crystal & symmetry & functional & result \\
\hline
PdRhTa₂ & I4/mmm & DFT (r2SCAN) & states at the Fermi level per eV per atom of its element (Ta 5d) 0.90; states at the Fermi level per eV per atom of its element (Rh 4d) 0.50; states at the Fermi level per eV per atom of its element (Pd 4d) 0.21 \\
In₆YZr & P4/mmm & DFT (r2SCAN) & states at the Fermi level per eV per atom of its element (Y 4d) 0.36; states at the Fermi level per eV per atom of its element (Zr 4d) 0.64; states at the Fermi level per eV per atom of its element (In 5s) 0.095; states at the Fermi level per eV per atom of its element (In 5p) 0.18 \\
CFe₄Zn & C2/c & DFT (r2SCAN) & states at the Fermi level per eV per atom of its element (Fe 3d) 0.71; states at the Fermi level per eV per atom of its element (Zn 3d) 0.016; states at the Fermi level per eV per atom of its element (C 2p) 0.18 \\
Ca₂PtZn₂ & C2/c & DFT (r2SCAN) & states at the Fermi level per eV per atom of its element (Ca 3d) 0.42; states at the Fermi level per eV per atom of its element (Pt 5d) 0.13; states at the Fermi level per eV per atom of its element (Zn 3d) 0.006 \\
Fe2Ni6Rh & C2/m & DFT (r2SCAN) & states at the Fermi level per eV per atom of its element (Fe 3d) 0.44; states at the Fermi level per eV per atom of its element (Ni 3d) 0.67; states at the Fermi level per eV per atom of its element (Rh 4d) 0.57 \\
MgPtZn & P6̄m2 & DFT (r2SCAN) & states at the Fermi level per eV per atom of its element (Pt 5d) 0.17; states at the Fermi level per eV per atom of its element (Zn 3d) 0.007 \\
Pd8SiAs2 & C2/m & DFT (r2SCAN) & states at the Fermi level per eV per atom of its element (Pd 4d) 0.25; states at the Fermi level per eV per atom of its element (Si 3p) 0.33; states at the Fermi level per eV per atom of its element (As 4s) 0.064; states at the Fermi level per eV per atom of its element (As 4p) 0.42 \\
Zn13Ga3 & Amm2 & DFT (r2SCAN) & states at the Fermi level per eV per atom of its element (Zn 3d) 0.006; states at the Fermi level per eV per atom of its element (Ga 4s) 0.036; states at the Fermi level per eV per atom of its element (Ga 4p) 0.38 \\
Mn₅V₃Zr₄ & Amm2 & DFT (r2SCAN) & states at the Fermi level per eV per atom of its element (Zr 4d) 0.53; states at the Fermi level per eV per atom of its element (V 3d) 0.54; states at the Fermi level per eV per atom of its element (Mn 3d) 0.60 \\
Au₂ScSn & Cmcm & DFT (r2SCAN) & states at the Fermi level per eV per atom of its element (Sc 3d) 0.44; states at the Fermi level per eV per atom of its element (Au 5d) 0.043; states at the Fermi level per eV per atom of its element (Sn 5s) 0.038; states at the Fermi level per eV per atom of its element (Sn 5p) 0.29 \\
AlAuPdSc & F4̄3m & DFT (r2SCAN) & states at the Fermi level per eV per atom of its element (Sc 3d) 0.72; states at the Fermi level per eV per atom of its element (Pd 4d) 0.25; states at the Fermi level per eV per atom of its element (Au 5d) 0.12; states at the Fermi level per eV per atom of its element (Al 3p) 0.45 \\
B₂Mn₅VW₂ & P4/mbm & DFT (r2SCAN) & states at the Fermi level per eV per atom of its element (V 3d) 0.25; states at the Fermi level per eV per atom of its element (W 5d) 0.31; states at the Fermi level per eV per atom of its element (Mn 3d) 0.73; states at the Fermi level per eV per atom of its element (B 2p) 0.026 \\
Ga₃Pd₂Sr₂ & C2/m & DFT (r2SCAN) & states at the Fermi level per eV per atom of its element (Sr 4d) 0.36; states at the Fermi level per eV per atom of its element (Pd 4d) 0.18; states at the Fermi level per eV per atom of its element (Ga 4s) 0.037; states at the Fermi level per eV per atom of its element (Ga 4p) 0.44 \\
Cs₃NpSe₉U₂ & P3̄m1 & r2SCAN+rVV10 & states at the Fermi level per eV per atom of its element (U 6d) 0.007; states at the Fermi level per eV per atom of its element (U 5f) 0.18; states at the Fermi level per eV per atom of its element (Np 6d) 0.015; states at the Fermi level per eV per atom of its element (Np 5f) 0.58; states at the Fermi level per eV per atom of its element (Se 4p) 0.44 \\
Ce₄Sb₃ & I4̄3d & r2SCAN+rVV10 & states at the Fermi level per eV per atom of its element (Ce 5d) 0.45; states at the Fermi level per eV per atom of its element (Ce 4f) 0.27; states at the Fermi level per eV per atom of its element (Sb 5s) 0.005; states at the Fermi level per eV per atom of its element (Sb 5p) 0.035 \\
NbPd₂Pt₅ & I4/mmm & DFT (r2SCAN) & states at the Fermi level per eV per atom of its element (Nb 4d) 0.46; states at the Fermi level per eV per atom of its element (Pd 4d) 1.08; states at the Fermi level per eV per atom of its element (Pt 5d) 0.94 \\
LaMgY₂ & Immm & DFT (r2SCAN) & states at the Fermi level per eV per atom of its element (La 5d) 1.37; states at the Fermi level per eV per atom of its element (La 4f) 0.17; states at the Fermi level per eV per atom of its element (Y 4d) 1.39 \\
Ge₃La & P6₃/mmc & DFT (r2SCAN) & states at the Fermi level per eV per atom of its element (La 5d) 0.44; states at the Fermi level per eV per atom of its element (La 4f) 0.16; states at the Fermi level per eV per atom of its element (Ge 4s) 0.047; states at the Fermi level per eV per atom of its element (Ge 4p) 0.27 \\
AgAuCaSi₂ & I4̄m2 & DFT (r2SCAN) & states at the Fermi level per eV per atom of its element (Ca 3d) 0.22; states at the Fermi level per eV per atom of its element (Ag 4d) 0.071; states at the Fermi level per eV per atom of its element (Au 5d) 0.098; states at the Fermi level per eV per atom of its element (Si 3p) 0.33 \\
AgSr₂Zn₂ & C2/m & DFT (r2SCAN) & states at the Fermi level per eV per atom of its element (Sr 4d) 0.77; states at the Fermi level per eV per atom of its element (Ag 4d) 0.030; states at the Fermi level per eV per atom of its element (Zn 3d) 0.005 \\
FeMo₂ & I4/mcm & DFT (r2SCAN) & states at the Fermi level per eV per atom of its element (Mo 4d) 0.98; states at the Fermi level per eV per atom of its element (Fe 3d) 0.92 \\
AgBr₈Na₆ & Fm3̄m & r2SCAN+rVV10 & states at the Fermi level per eV per atom of its element (Ag 4d) 1.43; states at the Fermi level per eV per atom of its element (Br 4p) 0.48 \\
La2Pt3CuGe4 & P-4m2 & DFT (r2SCAN) & states at the Fermi level per eV per atom of its element (La 5d) 0.61; states at the Fermi level per eV per atom of its element (La 4f) 0.10; states at the Fermi level per eV per atom of its element (Pt 5d) 0.27; states at the Fermi level per eV per atom of its element (Cu 3d) 0.13; states at the Fermi level per eV per atom of its element (Ge 4s) 0.077; states at the Fermi level per eV per atom of its element (Ge 4p) 0.35 \\
InPd₈Sr₃ & R3m & DFT (r2SCAN) & states at the Fermi level per eV per atom of its element (Sr 4d) 0.11; states at the Fermi level per eV per atom of its element (Pd 4d) 0.45; states at the Fermi level per eV per atom of its element (In 5s) 0.044; states at the Fermi level per eV per atom of its element (In 5p) 0.10 \\